{"formula": "Cs2CaP4O12", "sg": "I-4, tetragonal", "xc": "r²SCAN", "unit cell volume (38 atoms) [Å³]": 619.0}
{"formula": "AgPbAsO4", "sg": "P-1, triclinic", "xc": "r²SCAN", "cell volume V [Å³]": 215.4, "number of formula units Z": 2}
{"formula": "Ga4PAs3", "sg": "Amm2, orthorhombic", "xc": "GGA-PBEsol", "cell volume [Å³]": 351.8, "number of formula units Z": 2}
{"formula": "Ti3Si5Ge", "sg": "C2, monoclinic", "xc": "r²SCAN-L", "unit cell volume (Z = 2) [Å³]": 258.4, "volume per atom [Å³]": 14.36}
{"formula": "intermetallic Fe2AgAl3", "sg": "P4/mmm, tetragonal", "xc": "PET-OMat-S (machine-learned potential)", "unit cell volume [Å³]": 80.30, "number of atoms in the cell": 6}
{"formula": "titanium vanadium sulfide TiV3S8", "sg": "Immm, orthorhombic", "xc": "MACE-MPA-0 (machine-learned potential)", "conventional cell volume (24 atoms) [Å³]": 427.6, "volume per atom [Å³]": 17.82}
{"formula": "cesium palladium nickel antimonide Cs4PdNiSb4", "sg": "C2/m, monoclinic", "xc": "SevenNet-0 (machine-learned potential)", "unit cell volume [Å³]": 760.1, "number of formula units Z": 2}
{"formula": "intermetallic ZnGa5", "sg": "Cmmm, orthorhombic", "xc": "SevenNet-0 (machine-learned potential)", "remark": "doubtful: it relaxed to a cell whose proportions differ from the given one's by over 8%", "volume of the unit cell (12 atoms) [Å³]": 220.5}
{"formula": "TaW4Ru", "sg": "P-3m1", "xc": "GGA-PBEsol", "conventional cell volume [Å³]": 93.66, "number of formula units Z": 1}
{"formula": "scandium aluminum gallium nitride Sc2AlGaN4", "sg": "C2/m, monoclinic", "xc": "GGA-PBEsol", "unit cell volume [Å³]": 160.0, "number of formula units Z": 2}
{"formula": "Bi2Sb2SeTe5", "sg": "Cm, monoclinic", "xc": "GGA-PBEsol", "unit cell volume [Å³]": 637.4, "number of formula units Z": 2}
{"formula": "Ta2W3Re2", "sg": "I4/mmm", "xc": "GGA-PBEsol", "volume of the unit cell [Å³]": 221.9, "number of formula units Z": 2}